Tl4USe5 (I4/m) / r2SCAN+rVV10 / cell volume per atom: 29.4 A^3/atom
BaMg2Sn2 (P4/nmm), (106) surface, ending in Mg3Sn over MgSn3 / r2SCAN meta-GGA / vertical relaxation of surface tin (negative towards the centre of the slab): 0.39 Å
BaAg2MgV2O8 (P-3), Mo on V's site / r2SCAN with HSE06 band edges / zero-phonon energy for hole capture at a centre of charge 0: 3.43 eV / relaxation energy for hole capture in charge state 0: 1.13 eV / average phonon energy ⟨ħω⟩ for hole trapping at a defect of charge 0: 59 meV / luminescence band maximum for radiative capture of a hole by the defect with charge 0: 2.30 eV / emission bandwidth at 300 K for hole capture by a center of charge 0: 0.67 eV
BaCaSi (P-62m), (21-31) slab / r2SCAN meta-GGA / surface formation energy: 0.68 J/m2
K2NiCl5 (I4mm) / r2SCAN+U+rVV10 / calculated E_gap: 0.52 eV
CeCd(AsO4)2 (I-4m2) / r2SCAN meta-GGA / energy above the convex hull: 4 meV/atom / energy of cohesion: 4.77 eV per atom / ρ: 5.49 g/cc
RbNa2BO3 (Pmmn) / r2SCAN meta-GGA / Pugh's ductility index (B/G): 2.44 / longitudinal speed of sound: 5.04 km/s / transverse sound velocity: 2.59 km/s / average elastic wave velocity v_m: 2.90 km/s / Debye temperature: 362 K / κ_ph,min: 1.0 W m⁻¹ K⁻¹
HfPt2Zn2 (Fddd) / r2SCAN meta-GGA / closest Zn–Zn contact distance: 2.55 Å / minimum platinum–zinc bond distance d_min: 2.57 Å / minimum hafnium–platinum bond distance d_min: 2.73 Å
C16H13Cl (P-1) / r2SCAN+rVV10 / electron effective mass for density of states calculations: 4.0 m_0 / effective density of states in the conduction band at 300 K: 2e+20 cm⁻³ / energy separation to the next conduction band: 0.17 eV / m_h: 17 m_0 / m_dh*: 8.6 m_0 / effective density of states at the valence band edge at 300 K: 6.3e+20 cm⁻³
AgZnIn3 (P2_1/m) / r2SCAN meta-GGA / unscreened Drude plasma frequency ħω_p: 7.08 eV / lowest principal unscreened plasma frequency: 5.94 eV / position of the lowest plasmon resonance: 10.72 eV / plasmonic FOM (−Re ε/Im ε) at 633 nm: 1.6 / solar absorptance at zero transmittance: 15 % / daylight transmittance of a 10 nm film: 16 %
AgMg2InS4 (I-42m), (001) surface, ending in half a plane of Mg over 2 S / r2SCAN meta-GGA / surface formation energy: 0.95 J/m2
VGaF6 (R-3), biaxially strained by +2.25% in the (0001) plane, cell otherwise fixed / PBEsol+U+SOC / magnetic moment per atom: 0.25 Bohr magnetons per atom